AlMgLiF6 in P321, gap: HSE06, wavelength: 589, thickness: 500 / r2SCAN with independent particles and HSE06's gap, at 589 nm / refractive index at 589 nm, if that lies below the direct gap: 1.38 / birefringence at 589 nm, if that lies below the direct gap: 0.006